DFT results

r2SCAN gives LiPb3 (space group Pm-3m) a Fermi-level density of states normalized to its average on the fuller side of 1.32 and an average density of states on the fuller side of 0.44 per eV per atom.
r2SCAN gives W4ReSi3 (space group I4/mcm) a Fermi-level density of states normalized to its average on the fuller side of 0.98 and an average density of states on the fuller side of 0.65 per eV per atom.